First-principles data

crystal	symmetry	theory	remark	total spin moment [μB/formula unit]
KCrC2O6	R-3	r2SCAN+U	the magnetic order is undecided	3.0
BeZnGe2N4	I-4	r²SCAN	-	0.00